Calculated properties

crystal	method	net moment [μB/formula unit]
cobaltite (cobalt sulfarsenide)	r2SCAN meta-GGA	0.00